Computed values

compound & space group & case & functional & remark & result \\
\hline
MgAg$_2$SiS$_4$ & No. 7 & carriers: holes & HSE06 hybrid DFT & - & hole mass in HSE06, in the lightest direction 1.17 mₑ; hole mass in HSE06, in the heaviest direction 2.26 mₑ; assured density-of-states mass of the holes in HSE06 1.28 mₑ; complexity factor of the holes in HSE06 0.8; assured complexity factor of the holes in HSE06 0.8; least vertical distance from the holes' band to the next, near its edge, in HSE06 0.02 eV \\
Au$_2$IrSc$_8$ & No. 12 & - & r2SCAN meta-GGA & - & elastic constant (C46) 0.2 GPa \\
Ge2TeS & P21/m & - & r2SCAN + SOC & The undoped crystal's own electrons and holes change the coefficient by 10 μV/K or more up to 10¹⁸ per cm³ at 600 K and up to 10¹⁹ at 900 K, and the second set's often at heavier doping and lower temperature too. Those values hang on the gap, and on giving electrons and holes the same relaxation time. r2SCAN usually makes a gap too narrow. HSE06 gives these bands a gap of 0.83 eV & undoped Seebeck coefficient (third, 300 K) 432 μV/K \\
ω-zirconium & No. 191 & - & DFT (PBEsol) & - & density of states within about 0.2 eV of the Fermi level 1.008 states/eV per atom; mean Fermi velocity 3.317 10⁵ m/s \\
ZnAl$_2$B$_2$ON$_4$ & C2/m & - & r2SCAN meta-GGA & - & density 4.00 g/cm³; energy above competing phases 278 meV/atom; cohesive energy 5.58 eV/atom \\
Mg$_4$CsSbTe$_3$ & No. 4 & - & optB86b-vdW & - & magnetic moment 0.00 μB per atom \\
ZnAgSr$_2$ & No. 38 & - & BEEF-vdW & - & density of states within about 0.2 eV of the Fermi level 0.693 states/eV per atom; mean Fermi velocity 4.374 10⁵ m/s \\
In$_3$Ir$_2$NiMg$_3$ & No. 189 & - & r2SCAN meta-GGA & - & mean Bader basin volume (Mg) 5.8 Å³; mean Bader basin volume (Ni) 17.3 Å³; mean Bader basin volume (Ir) 29.4 Å³; mean Bader basin volume (In) 20.9 Å³ \\
SnHgS & No. 63 & - & HSE06 + SOC & - & undoped carriers of each sign (300 K) 1.2e+20 per cm³; undoped carriers of each sign (600 K) 1.4e+20 per cm³; undoped carriers of each sign (900 K) 1.8e+20 per cm³ \\
PdIrRhNi & No. 99 & - & r2SCAN meta-GGA & - & elastic constant (C11) 439 GPa; elastic constant (C12) 135 GPa; elastic constant (C13) 185 GPa; elastic constant (C33) 320 GPa; elastic constant (C44) 148 GPa; elastic constant (C66) 109 GPa \\
W2B3 & Imm2 & - & revTPSS & doubtful: it includes the strain energy of another functional's geometry & formation energy -0.36 eV per atom \\
CuLi$_4$NBr$_2$ & No. 71 & - & r2SCAN meta-GGA & - & energy above hull 20 meV/atom; cohesive energy 3.24 eV/atom; density 3.20 g/cm³ \\
Ti$_2$PtSe$_6$ & No. 12 & - & r2SCAN+rVV10 & - & states at the Fermi level per eV per atom of its element (Pt 5d) 0.005; states at the Fermi level per eV per atom of its element (Ti 3d) 0.12; states at the Fermi level per eV per atom of its element (Se 4p) 0.029 \\
HfCaSi$_2$O$_7$ & No. 5 & - & r2SCAN meta-GGA & - & energy above hull 1 meV/atom; cohesive energy 6.80 eV/atom; density 4.74 g/cm³; formation energy with spin-orbit coupling -3.370 eV/atom \\
InHgNO & No. 26 & - & MACE-MPA-0 (machine-learned potential) & - & lowest optical phonon at the zone centre (negative if imaginary) 41.17 cm⁻¹ \\
Cu2ZnSiSe2S2 & Pc & temperature: 600, bands: hse06, carriers: electrons, doping: 19 & strained cells' stresses (r2SCAN) & - & longitudinal modulus, as AMSET was given it 124 GPa \\
aluminum tetraoxycarbide & No. 36 & +0.5% strain applied along the [001] axis & DFT (PBEsol) & - & theoretical smallest direct gap 3.866 eV \\
MoCeF$_6$ & No. 149 & - & r2SCAN+U & - & electron mass (along c) 19 m_e \\
AlPtRhMn & No. 119 & - & r2SCAN meta-GGA & - & shear modulus 85.4 GPa; Young's modulus 224 GPa; Poisson ratio 0.31; density 11.2 g/cm³; hydrostatic bulk modulus 198 GPa; universal anisotropy index 0.80 \\
SnAg$_2$CeBr$_8$ & No. 10 & - & r2SCAN+rVV10 & - & states at the Fermi level 0.66 per eV per atom \\
2H-tungsten disulphide & - & pair made of Mo incorporated on the W sublattice and a W vacancy defect & HSE06 hybrid DFT & Mo_W–v_W(-3) may not be converged; v_W(-3) may not be converged & binding energy (positive if they attract) (Fermi level at the conduction band's bottom) 0.03 eV \\
Al$_2$GeTe (101) surface & No. 122 & terminated by half a plane of Al, with Te beneath & r2SCAN+rVV10 & - & outer atoms move out from slab middle (Al) -0.83 Å \\
La2Ni2Au & Cmmm & - & r2SCAN meta-GGA & - & shear modulus 20.7 GPa; Young's modulus 57.2 GPa; Poisson ratio 0.38; density 9.17 g/cm³; hydrostatic bulk modulus 79.3 GPa; universal anisotropy index 0.27 \\
LaCaAsS & No. 160 & - & r2SCAN meta-GGA & - & electron effective mass 0.35 electron masses \\
SnInPd$_2$ & No. 74 & - & r2SCAN meta-GGA & - & colour CIELAB (L*) 81; colour CIELAB (a*) -1; colour CIELAB (b*) 2; colour CIELAB (C*) 2 \\
Fe$_2$Ba$_2$CsF$_{11}$ & No. 139 & - & HSE06 hybrid DFT & - & sizes of the largest moments within atomic spheres (Fe) 4.10 μB \\
CuBaSbTe$_3$ & No. 11 & - & r2SCAN+rVV10 shifted to the HSE06 gap & - & theoretical onset above band gap 0.46 eV; onset of direct absorption at 10 per μm 2.08 eV; direct absorption at 589 nm 11 per μm; efficiency of an ideal solar cell 0.5 μm thick by direct absorption 20.6 % \\
Al$_2$Te$_5$ & No. 87 & T/K = 300 & r2SCAN+rVV10 & - & frequency below which heat is carried in 100 nm grains (50%) 43 cm-1; frequency below which heat is carried in 100 nm grains (90%) 121 cm-1 \\
BaAgZn2 & Cmcm & - & r2SCAN meta-GGA & - & reflectance (450 nm) 54 %; reflectance (550 nm) 57 %; reflectance (633 nm) 59 %; reflectance (650 nm) 60 % \\
Bi2Co2O7 & Fd-3m & - & r2SCAN+U & - & states at Fermi level with spin-orbit coupling 0.13 per eV per atom \\
AlVAsO6 & P42nm & at 600 K & r2SCAN+U & - & frequency below which heat is carried (50%) 114 cm-1; frequency below which heat is carried (90%) 336 cm-1 \\
InRh$_2$Ca$_8$ & No. 5 & - & r2SCAN meta-GGA & - & plasma frequency 2.21 eV; rms Fermi velocity 2.97 ×10⁵ m/s; resistivity times mean free path 32.4 ×10⁻¹⁶ Ω m²; lowest plasma frequency 1.80 eV; highest plasma frequency 2.60 eV; resistivity times mean free path along best axis 25.5 ×10⁻¹⁶ Ω m² \\